First-principles data

[PET-OMat-S (machine-learned potential)] magnesium hexafluorostannate (space group R-3, #148): volume of the unit cell (hexagonal axes) = 353.7 Å³, number of atoms in the cell = 24, volume per atom = 14.74 Å³
[r2SCAN+rVV10+SOC] MgGeS2 (space group P63mc, #186): volume of the unit cell (Z = 2) = 180.8 Å³
[r²SCAN] heazlewoodite-type trinickel diselenide: volume of the unit cell (hexagonal axes, 15 atoms) = 222.9 Å³
[SCAN+rVV10] Na2CdSnS4 (space group I-4, #82): volume of the unit cell (Z = 2) = 412.8 Å³
[PBEsol+D3] NaTlSe2 (space group R-3m): volume of the unit cell (hexagonal axes) = 288.3 Å³, number of formula units Z = 3, volume per atom = 24.03 Å³
[PBE+U] NaFeZn3F9 (space group P-6c2, #188): volume of the unit cell (Z = 2) = 410.5 Å³, volume per atom = 14.66 Å³
[r²SCAN] Be4Si2PN7 (space group C2, #5): volume of the unit cell = 226.5 Å³, number of atoms in the cell = 28
[optPBE-vdW] Co3NiB4 (space group Pm): volume of the unit cell = 63.46 Å³, number of atoms in the cell = 8, volume per atom = 7.932 Å³
[rVV10] MgTi4InN2 (space group P-6m2, #187): volume of the unit cell = 118.3 Å³, number of formula units Z = 1, volume per atom = 14.79 Å³
[HSE06+D3] beta-PbO (space group Pbcm): volume of the unit cell = 147.8 Å³, number of formula units Z = 4
[r²SCAN] SrCo2Al9 (space group P6/mmm, #191): volume of the unit cell (12 atoms) = 208.1 Å³
[SCAN] RbAu5 (space group P6/mmm, #191): volume of the unit cell = 131.0 Å³, number of atoms in the cell = 6
[r2SCAN+U] AlTiO2(BO3) (space group P21/c, #14): volume of the unit cell (Z = 4) = 296.6 Å³, volume per atom = 9.270 Å³
[r²SCAN] LaZn3Al (space group I-4m2, #119): volume of the unit cell (10 atoms) = 196.0 Å³
[LDA] α-germanium selenide: volume of the unit cell = 173.2 Å³, number of formula units Z = 4
[r²SCAN] ScCo3SiC (space group P6/mmm, #191): volume of the unit cell (Z = 2) = 132.4 Å³
[PBEsol] tetragonal silver indium sulfide: volume of the unit cell (16 atoms) = 382.2 Å³
[r2SCAN+rVV10] Fr2PtI6 (space group Fm-3m, #225): volume of the unit cell = 1494 Å³, number of formula units Z = 4
[r²SCAN] CaCu2O4 (space group I-42d, #122): volume of the unit cell (Z = 4) = 356.2 Å³
[r2SCAN+rVV10] Cs3SbSe4 (space group Pnma, #62): volume of the unit cell = 1260 Å³, number of formula units Z = 4
[r²SCAN] V4PtAu5N2 (space group P-6m2, #187): volume of the unit cell (12 atoms) = 166.0 Å³, volume per atom = 13.83 Å³
[r²SCAN] Cs2Rb4Au2O (space group I4/mmm): volume of the unit cell = 745.0 Å³, number of atoms in the cell = 18
[r²SCAN] Ta6Cr5Al (space group Immm): volume of the unit cell = 359.3 Å³, number of formula units Z = 2, volume per atom = 14.97 Å³
[vdW-DF-cx] RbLi2Br2Cl (space group Imm2, #44): volume of the unit cell (12 atoms) = 316.3 Å³
[r²SCAN] Li14MnO8H (space group Cm, #8): volume of the unit cell (96 atoms) = 898.6 Å³
[r2SCAN+D3(BJ)-ATM] Ag2Al (space group Cmmm, #65): volume of the unit cell = 195.1 Å³, number of formula units Z = 4
[r²SCAN] MgNiSi (space group P4/nmm): volume of the unit cell = 89.22 Å³, number of atoms in the cell = 6, volume per atom = 14.87 Å³
[MACE-MPA-0 (machine-learned potential)] Tl2CdGeSe4 (space group I-42m, #121): volume of the unit cell (Z = 2) = 466.2 Å³
[r²SCAN] V5Mn (space group Imma, #74): volume of the unit cell = 312.5 Å³, number of atoms in the cell = 24
[PET-OMat-S (machine-learned potential)] ZrNi2As2 (space group I4/mmm, #139): volume of the unit cell (Z = 2) = 150.6 Å³, volume per atom = 15.06 Å³
[r2SCAN+rVV10] Sc4CuBi2 (space group P-4m2): volume of the unit cell (Z = 1) = 156.9 Å³, volume per atom = 22.42 Å³
[PBEsol] HfZr3O (space group Pm-3m, #221): volume of the unit cell = 90.21 Å³, number of formula units Z = 1, volume per atom = 18.04 Å³